DFT results

Calculations on Li3NbO4 (Fmm2) with HSE06 yield a calculated energy band gap of 3.0 eV.
With r2SCAN, static, by perturbation theory, we obtain for CaGaCl3 (R3c, #161) a powder-averaged static SHG coefficient of 0.50 pm/V and a maximum co-polarised NLO coefficient d in the static limit of 0.75 pm/V.
Calculations on SrMgMnN2 (P-3m1) with HSE06 yield a calculated energy band gap of 1.3 eV.
With PET-OMAD-S (machine-learned potential), we obtain for Zn3S2Te (P3m1, #156) a lowest Γ-point phonon frequency excluding acoustic modes (imaginary reported as negative) of 44.09 cm^-1.
Calculations on CrAlSi (P3_212, #153) (no spin) with r2SCAN yield a volume per atom of 13 Å^3/atom.
With r2SCAN, we obtain for TiPtSi (F-43m, #216) a net magnetization of 0.0 μ_B/atom.
Calculations on GdBi6Te2 (P-3m1) with r2SCAN yield a largest local moment of 7.04 Bohr magnetons, a μ0M of 0.00 T, a spin polarization ratio at the Fermi energy (absolute value) of 0.0 % and a FM stabilisation energy against the most favourable competing order of 0.0 meV per magnetic atom.
With r2SCAN, we obtain for CaMgTi2O6 (P21/m) (remark: without LO-TO splitting) a highest Γ-point phonon frequency of 803 cm^-1.